Simulation summary

Within r²SCAN+rVV10, ordered In0.25Al0.75Sb (space group P-43m) is found to have a mass-specific heat capacity at 300 K of 0.271 J/(g K). Within DFT (r2SCAN), M'-YTaO4 (space group P2/c) is found to have a mass-specific heat capacity at 300 K of 0.344 J/(g K). hexagonal strontium monoaluminate (space group P63) was studied in DFT (r2SCAN), where its mass-specific heat capacity at 300 K equals 0.597 J/(g K).